Calculated properties

crystal; space group; case; theory; work function [eV]
La2Mg4PtAg; Amm2; (001) surface, ending in La over 2 Mg and Ag; r²SCAN; 2.69
Sc6SiSe5; -; (010) film, about 12 Å thick ({110} on the underlying cubic axes), with Fe for the outermost Sc; GGA-PBEsol; 4.83
Sc5ZrZn4(100); P4/mmm, no. 123; terminated by 5 Sc over ZrZn4; r²SCAN; 3.13
FeCoB(111); P4/mbm, no. 127; -; r²SCAN; 4.41
Fe8Co3(51-1); C2/m, no. 12; -; r²SCAN; 4.92
Sr7Ru6O21; R3; (01-12) surface, ending in SrO (out of SrO2) over O (out of SrO2) and Ru; r²SCAN; 3.77
CaY2As2; P4/mbm; (100) surface, 11.6 Å film; optB88-vdW; 3.21
LaPd2In(0001); P6_3/mmc, no. 194; terminated by half a plane of La over Pd; r²SCAN; 2.04
ErSi2; P6/mmm; (0001) surface, ending in 2 Si over Er; r²SCAN; 4.44
AgCu9(100); C2/m, no. 12; 16.2 Å film; GGA-PBEsol; 4.37
Ti2GaC(11-20); R-3m, no. 166; 6.1 Å film; HSE; 3.30
Fe2Co3Ni2; -; (100) slab, about 8 Å thick (on the ordered crystal's own axes), with Ru for the outermost Fe; HSE; 4.06
PrNi4Cd(311); F-43m, no. 216; terminated by half a plane of Ni over Cd; r²SCAN; 4.01
Tb2MgNi2Cd2; Cmmm; (111) surface, no spin; r²SCAN; 3.60
Sc3NiAl5(10-10); P-62m, no. 189; 17.3 Å film; SG4; 3.72
VRh3(111); Pm-3m, no. 221; -; r²SCAN; 5.05
Co6Ga5Al(010); Cmmm, no. 65; 18.1 Å film; N12; 4.54
Ca2Au2Pb(110); P4/mbm, no. 127; terminated by Ca over Au; r²SCAN; 3.09
chalcopyrite CdSnSb2(101); -; terminated by half a plane of Cd over Sb and Sn; r2SCAN+rVV10; 4.75
Rh2NiZn3(10-10); P-3m1, no. 164; 3.6 Å film; GGA-PBEsol; 4.68
cubic perovskite BaNbO3; Pm-3m; (100) surface; r2SCAN+rVV10; 1.96
Mn2Co3Al(01-12); P-3m1, no. 164; -; r²SCAN; 3.95
FeCoPt4Ni4(110); P4mm, no. 99; 7.5 Å film; r²SCAN; 5.08
LaNi3In6; Pmmn; (012) surface, no spin; r²SCAN; 4.05